- Y6RuSb2 in P-62m, 99Ru Mössbauer spectrum: r²SCAN+rVV10 Ru Mössbauer quadrupole coupling constant e²qQ 0.55 mm/s, electric field gradient (EFG) V_zz at ruthenium nuclei 7.04 ×10²¹ V/m²